| compound | space group | method | cell volume [Å³] | number of atoms in the cell | volume per atom [Å³] |
|---|---|---|---|---|---|
| GeO2 (germanium dioxide) | C2/m | PBE | 271.2 | 24 | 11.30 |